{"compound": "orthorhombic samarium(III) telluride", "space_group": "Pnma", "method": "r²SCAN+rVV10", "mean Bader basin volume (Sm) [Å³]": 19.8, "mean Bader basin volume (Te) [Å³]": 39.1}